Simulation summary

compound	symmetry	theory	remark	result
Mn6O5F7	P1	r²SCAN+U	-	elastic stiffness constant C45 -14.6 GPa; elastic stiffness constant C46 -14.4 GPa; elastic stiffness constant C56 17.0 GPa
KYP2S6	P-1	r2SCAN	-	elastic stiffness constant C11 46.2 GPa; elastic stiffness constant C12 17.2 GPa; elastic stiffness constant C13 18.8 GPa; elastic stiffness constant C22 44.8 GPa; elastic stiffness constant C23 21.5 GPa; elastic stiffness constant C33 30.9 GPa
Be2Si2As3P	C2	r2SCAN	-	elastic stiffness constant C44 80.8 GPa; elastic stiffness constant C55 61.5 GPa; elastic stiffness constant C66 81.1 GPa; elastic stiffness constant C15 -15.0 GPa; elastic stiffness constant C25 0.8 GPa; elastic stiffness constant C35 15.1 GPa
Ag2MgSiSe4	I-42m	r²SCAN+rVV10	-	elastic stiffness constant C11 68.5 GPa; elastic stiffness constant C12 51.1 GPa; elastic stiffness constant C13 49.6 GPa; elastic stiffness constant C33 72.4 GPa; elastic stiffness constant C44 15.8 GPa; elastic stiffness constant C66 20.2 GPa
MgAl2Se4	I-4	r²SCAN+rVV10	-	elastic stiffness constant C11 58.1 GPa; elastic stiffness constant C12 26.0 GPa; elastic stiffness constant C13 35.0 GPa; elastic stiffness constant C33 56.8 GPa; elastic stiffness constant C44 33.5 GPa; elastic stiffness constant C66 27.2 GPa
Rb6Si2O7	P2_1/c	r2SCAN	-	elastic stiffness constant C44 24.7 GPa; elastic stiffness constant C55 18.9 GPa; elastic stiffness constant C66 20.8 GPa; elastic stiffness constant C15 1.5 GPa; elastic stiffness constant C25 2.4 GPa; elastic stiffness constant C35 -2.2 GPa
Zr2TaS6	C2/m	r²SCAN+rVV10	-	elastic stiffness constant C46 22.1 GPa
CaLa2PtO6	P2_1/c	r2SCAN	-	elastic stiffness constant C44 59.6 GPa; elastic stiffness constant C55 43.8 GPa; elastic stiffness constant C66 90.2 GPa; elastic stiffness constant C15 -4.1 GPa; elastic stiffness constant C25 4.0 GPa; elastic stiffness constant C35 -4.7 GPa
Y2Pd3CuGa4	P-4m2	r2SCAN	-	elastic stiffness constant C11 123 GPa; elastic stiffness constant C12 99.7 GPa; elastic stiffness constant C13 116 GPa; elastic stiffness constant C33 126 GPa; elastic stiffness constant C44 34.0 GPa; elastic stiffness constant C66 26.2 GPa
Ba2SnSbP	P2_1/m	r²SCAN+rVV10	elastically unstable	elastic stiffness constant C46 6.4 GPa
Sr8MgAg2	C2/m	r2SCAN	elastically unstable	elastic stiffness constant C44 5.1 GPa; elastic stiffness constant C55 11.6 GPa; elastic stiffness constant C66 -1.8 GPa; elastic stiffness constant C15 -0.7 GPa; elastic stiffness constant C25 0.4 GPa; elastic stiffness constant C35 0.6 GPa
BiSb3S6	P2_1/m	r²SCAN+rVV10	-	elastic stiffness constant C11 53.6 GPa; elastic stiffness constant C12 27.3 GPa; elastic stiffness constant C13 21.4 GPa; elastic stiffness constant C22 95.9 GPa; elastic stiffness constant C23 21.5 GPa; elastic stiffness constant C33 44.2 GPa
TaTe4I	P-1	r²SCAN+rVV10	-	elastic stiffness constant C11 84.3 GPa; elastic stiffness constant C12 9.8 GPa; elastic stiffness constant C13 8.1 GPa; elastic stiffness constant C22 25.4 GPa; elastic stiffness constant C23 17.6 GPa; elastic stiffness constant C33 31.5 GPa
CaPdCu2Si	Imm2	r2SCAN	-	elastic stiffness constant C11 122 GPa; elastic stiffness constant C12 64.9 GPa; elastic stiffness constant C13 98.8 GPa; elastic stiffness constant C22 129 GPa; elastic stiffness constant C23 91.6 GPa; elastic stiffness constant C33 145 GPa
MnGa2AlS6	C2/c	r2SCAN	-	elastic stiffness constant C46 13.8 GPa
MgHfPtGa	F-43m	r2SCAN	-	elastic stiffness constant C11 153 GPa; elastic stiffness constant C12 122 GPa; elastic stiffness constant C44 64.8 GPa
Ti6ZnIn	Pm-3	r2SCAN	-	elastic stiffness constant C11 216 GPa; elastic stiffness constant C12 54.5 GPa; elastic stiffness constant C44 61.5 GPa
HfIr5Al4	P4/mmm	r2SCAN	-	elastic stiffness constant C11 449 GPa; elastic stiffness constant C12 123 GPa; elastic stiffness constant C13 164 GPa; elastic stiffness constant C33 421 GPa; elastic stiffness constant C44 123 GPa; elastic stiffness constant C66 119 GPa
C10H24Cl4CuN4S2	P-1	r²SCAN+rVV10	-	elastic stiffness constant C44 14.3 GPa; elastic stiffness constant C55 5.5 GPa; elastic stiffness constant C66 6.3 GPa; elastic stiffness constant C14 3.0 GPa; elastic stiffness constant C15 4.7 GPa; elastic stiffness constant C16 3.1 GPa
Y2ScPd3	P-3m1	r2SCAN	-	elastic stiffness constant C11 142 GPa; elastic stiffness constant C12 81.2 GPa; elastic stiffness constant C13 82.1 GPa; elastic stiffness constant C33 134 GPa; elastic stiffness constant C44 33.2 GPa; elastic stiffness constant C14 -5.6 GPa
La2Co2Si2C	C2/m	r2SCAN	-	elastic stiffness constant C46 14.1 GPa
Sr2PtGeN	P21/m	r2SCAN	-	elastic stiffness constant C11 94.8 GPa; elastic stiffness constant C12 67.3 GPa; elastic stiffness constant C13 38.4 GPa; elastic stiffness constant C22 77.2 GPa; elastic stiffness constant C23 27.9 GPa; elastic stiffness constant C33 84.1 GPa
Cu2CoGa	P4/mmm	r2SCAN	-	elastic stiffness constant C11 197 GPa; elastic stiffness constant C12 147 GPa; elastic stiffness constant C13 131 GPa; elastic stiffness constant C33 207 GPa; elastic stiffness constant C44 92.0 GPa; elastic stiffness constant C66 105 GPa
MgPd5	C2/m	r2SCAN	-	elastic stiffness constant C44 43.7 GPa; elastic stiffness constant C55 47.9 GPa; elastic stiffness constant C66 58.7 GPa; elastic stiffness constant C15 21.5 GPa; elastic stiffness constant C25 -20.8 GPa; elastic stiffness constant C35 0.0 GPa
brannerite-type magnesium metavanadate	-	r2SCAN	-	elastic stiffness constant C46 -2.6 GPa
Ag2BeSiSe4	I-4	r2SCAN	-	elastic stiffness constant C11 88.0 GPa; elastic stiffness constant C12 53.3 GPa; elastic stiffness constant C13 52.9 GPa; elastic stiffness constant C33 71.0 GPa; elastic stiffness constant C44 19.5 GPa; elastic stiffness constant C66 30.7 GPa
Nb2NiSe2S4	C2/m	r²SCAN+rVV10	-	elastic stiffness constant C44 21.3 GPa; elastic stiffness constant C55 17.6 GPa; elastic stiffness constant C66 11.5 GPa; elastic stiffness constant C15 2.9 GPa; elastic stiffness constant C25 3.2 GPa; elastic stiffness constant C35 19.0 GPa
Sb3Se4	C2/m	r²SCAN+rVV10	-	elastic stiffness constant C46 16.1 GPa
SrPdPtBi2	P21/m	r²SCAN+rVV10	-	elastic stiffness constant C46 -3.9 GPa
NaGe2N3	Cmc21	r2SCAN	-	elastic stiffness constant C11 307 GPa; elastic stiffness constant C12 112 GPa; elastic stiffness constant C13 69.8 GPa; elastic stiffness constant C22 265 GPa; elastic stiffness constant C23 74.2 GPa; elastic stiffness constant C33 292 GPa
C26H22Ag2F14O4S2	P-1	r²SCAN+rVV10	-	elastic stiffness constant C11 22.2 GPa; elastic stiffness constant C12 8.2 GPa; elastic stiffness constant C13 8.6 GPa; elastic stiffness constant C22 21.8 GPa; elastic stiffness constant C23 10.5 GPa; elastic stiffness constant C33 30.3 GPa
ZrFe6Ge4	R-3m	r2SCAN	-	elastic stiffness constant C11 287 GPa; elastic stiffness constant C12 89.3 GPa; elastic stiffness constant C13 64.6 GPa; elastic stiffness constant C33 322 GPa; elastic stiffness constant C44 26.3 GPa; elastic stiffness constant C14 -9.1 GPa